Task: estimate the DFT-r2SCAN result for Mg2InTaO6 [#146].
Answer: max. EO coefficient rij 5.67 pm/V, largest EO figure of merit n³r 43.7 pm/V and maximum electro-optic figure of merit n³r/ε (ε along the field) 2.49 pm/V

Task: estimate the DFT-r2SCAN result for La2O2(SeO3) [#7].
Answer: max. EO coefficient rij 2.59 pm/V, largest EO figure of merit n³r 18.3 pm/V and maximum electro-optic figure of merit n³r/ε (ε along the field) 0.98 pm/V

Q: What does DFT-r2SCAN give for SrCaHf2O6 [#26]?
A: The max. EO coefficient rij is 0.91 pm/V, the largest EO figure of merit n³r is 7.51 pm/V and the maximum electro-optic figure of merit n³r/ε (ε along the field) is 0.23 pm/V.

Task: estimate the DFT-r2SCAN result for YAl2N3 [#36].
Answer: max. EO coefficient rij 1.12 pm/V, largest EO figure of merit n³r 12.6 pm/V and maximum electro-optic figure of merit n³r/ε (ε along the field) 0.77 pm/V

Task: estimate the r2SCAN and r2SCAN+rVV10 result for WMoSe3S [P-6m2].
Answer: max. EO coefficient rij 0.31 pm/V, largest EO figure of merit n³r 17.9 pm/V and maximum electro-optic figure of merit n³r/ε (ε along the field) 1.19 pm/V

Task: estimate the DFT-r2SCAN result for ZrNiGe half-Heusler.
Answer: max. EO coefficient rij 1.76 pm/V, largest EO figure of merit n³r 139 pm/V, maximum electro-optic figure of merit n³r/ε (ε along the field) 5.97 pm/V and RI 4.292

Q: What does DFT-r2SCAN give for Ca2SnGeN4 [#31]?
A: The max. EO coefficient rij is 0.83 pm/V, the largest EO figure of merit n³r is 11.3 pm/V and the maximum electro-optic figure of merit n³r/ε (ε along the field) is 0.93 pm/V.

Q: What does DFT-r2SCAN give for betaII-lithium zinc orthosilicate?
A: The max. EO coefficient rij is 1.31 pm/V, the largest EO figure of merit n³r is 6.44 pm/V and the maximum electro-optic figure of merit n³r/ε (ε along the field) is 0.96 pm/V.

Task: estimate the DFT-r2SCAN result for LuY7O12 [I212121].
Answer: max. EO coefficient rij 0.15 pm/V, largest EO figure of merit n³r 1.12 pm/V and maximum electro-optic figure of merit n³r/ε (ε along the field) 0.09 pm/V

Q: What does r2SCAN and r2SCAN+rVV10 give for AuInTe2 [#121]?
A: The max. EO coefficient rij is 4.58 pm/V, the largest EO figure of merit n³r is 113 pm/V and the maximum electro-optic figure of merit n³r/ε (ε along the field) is 10.3 pm/V.

Task: estimate the DFT-r2SCAN result for CsB3O5 [P212121].
Answer: max. EO coefficient rij 1.85 pm/V, largest EO figure of merit n³r 7.05 pm/V and maximum electro-optic figure of merit n³r/ε (ε along the field) 1.23 pm/V

Q: What does DFT-r2SCAN give for SrTaO2N (strontium tantalum oxynitride) [#9]?
A: The max. EO coefficient rij is 69.0 pm/V, the largest EO figure of merit n³r is 1265 pm/V and the maximum electro-optic figure of merit n³r/ε (ε along the field) is 17.3 pm/V.

Task: estimate the r2SCAN and r2SCAN+rVV10 result for AsSeS [#4].
Answer: max. EO coefficient rij 3.35 pm/V, largest EO figure of merit n³r 54.1 pm/V and maximum electro-optic figure of merit n³r/ε (ε along the field) 6.42 pm/V

Q: What does r2SCAN and r2SCAN+rVV10 give for ZrSeS [#156]?
A: The max. EO coefficient rij is 6.30 pm/V, the largest EO figure of merit n³r is 183 pm/V and the maximum electro-optic figure of merit n³r/ε (ε along the field) is 6.80 pm/V.

Q: What does DFT-r2SCAN give for Lu5Y3O12 [#24]?
A: The max. EO coefficient rij is 0.14 pm/V, the largest EO figure of merit n³r is 1.08 pm/V and the maximum electro-optic figure of merit n³r/ε (ε along the field) is 0.08 pm/V.

Task: estimate the r2SCAN and r2SCAN+rVV10 result for AuInSe2 [I-42m].
Answer: max. EO coefficient rij 3.00 pm/V, largest EO figure of merit n³r 53.5 pm/V and maximum electro-optic figure of merit n³r/ε (ε along the field) 5.10 pm/V